DFT results

formula; symmetry; functional; remark; result
SmAgZnP2; P3m1; HSE06; -; cell volume (Z = 1) 99.95 Å³
2-manganese tetraphosphide; P-1; r²SCAN+D3; -; unit cell volume (Z = 2) 142.7 Å³
TaRuN; P4/nmm; OFR2; -; unit cell volume (Z = 2) 71.33 Å³
LuPdAl; P-62m; r2SCAN; -; "cell volume V 170.1 Å³; number of formula units Z 3; volume per atom 18.90 Å³"
Sr2Pt2Cd; Immm; r2SCAN; -; cell volume V (10 atoms) 248.9 Å³
Ni2HfZrS6; R-3m; r²SCAN+rVV10; -; "cell volume V (hexagonal axes) 599.7 Å³; number of atoms in the cell 30; volume per atom 19.99 Å³"
Ag6CrF12; R-3; r2SCAN; -; "unit cell volume (hexagonal axes) 816.8 Å³; number of atoms in the cell 57"
AlInN2; P4/mmm; WC; -; "unit cell volume 43.20 Å³; number of atoms in the cell 4"
Pd14Te; P-1; r2SCAN; -; unit cell volume (Z = 2) 462.3 Å³
NaZnAlN2; P2/m; r²SCANh; -; "conventional cell volume 117.5 Å³; number of atoms in the cell 10; volume per atom 11.75 Å³"
Cd5Se2Te3; I-4m2; PET-OMAD-S (machine-learned potential); -; "unit cell volume 634.2 Å³; number of atoms in the cell 20; volume per atom 31.71 Å³"
Ba2MnUO6; Fm-3m; r²SCAN+U; -; "unit cell volume 610.8 Å³; number of atoms in the cell 40"
FePd; P63/mmc; PBEsol; -; "cell volume V (4 atoms) 53.02 Å³; volume per atom 13.25 Å³"
Ra2ScBiO6; Fm-3m; PBEsol; -; unit cell volume (40 atoms) 600.1 Å³
Cr3S4-type tricobalt tetraselenide; -; PBEsol; -; unit cell volume (Z = 2) 214.1 Å³
CuAgGa4As2S4; C222; PET-MAD-S 1.6 (machine-learned potential); -; "volume of the unit cell 506.5 Å³; number of formula units Z 2"
Al4N2PAs; Pmm2; MACE-MPA-0 (machine-learned potential); doubtful: it relaxed to a cell whose proportions differ from the given one's by over 8%; "volume of the conventional unit cell 121.5 Å³; number of formula units Z 1"
TiWC; R3m; PBE; -; "cell volume (hexagonal axes, 9 atoms) 115.4 Å³; volume per atom 12.82 Å³"
NaLaTi2O6 (sodium lanthanum titanate); R3; rev-vdW-DF2; -; "cell volume V (hexagonal axes, 30 atoms) 348.0 Å³; volume per atom 11.60 Å³"
InLiSn; F-43m; WC; -; volume of the conventional unit cell (12 atoms) 268.5 Å³
PbCd3S2Se2; R3m; HSE06; -; unit-cell volume (hexagonal axes, Z = 3) 705.3 Å³
IrN2 (iridium dinitride); P2_1/c; SevenNet-l3i5 (machine-learned potential); -; "conventional cell volume (Z = 4) 112.5 Å³; volume per atom 9.377 Å³"
TlCaCl3 (thallium calcium chloride); Cmcm; r2SCAN; -; unit-cell volume (20 atoms) 568.2 Å³
zinc blende cadmium(II) selenide; -; PBEsol+D3; -; unit cell volume (8 atoms) 222.9 Å³